Computed values

| formula | symmetry | functional | remark | net moment m per formula unit [μ_B] |
|---|---|---|---|---|
| CoPtNiCuAl4 | I4mm | r²SCAN | another spin order may be lower | 1.23 |
| Rb<sub>3</sub>Au<sub>3</sub>PbTe | No. 160 | r2SCAN+rVV10 | - | 0.00 |
| Ba<sub>2</sub>ZnP<sub>2</sub> | No. 72 | r2SCAN+rVV10 | - | 0.00 |
| FeCd<sub>2</sub>Al<sub>3</sub>Ga<sub>3</sub> | No. 189 | r²SCAN | another spin order may be lower | 1.31 |
| CoCr<sub>2</sub>Se<sub>4</sub> | No. 12 | r²SCAN | - | 0.00 |
| LuMgPd2 | P4/mmm | r²SCAN | - | 0.00 |
| Sr<sub>6</sub>Nb<sub>7</sub>O<sub>21</sub> | No. 148 | r²SCAN | - | 0.00 |
| VCr2B2 | Cmmm | r²SCAN | - | 0.00 |
| Zr<sub>5</sub>Pb<sub>3</sub>P | No. 193 | r²SCAN | - | 0.00 |
| Fe5B3 | I4/mcm | r²SCAN | - | 11.56 |
| NiCu | No. 62 | HSE06 | - | 0.92 |
| MnFePtCo | No. 99 | PBEsol | doubtful | 0.00 |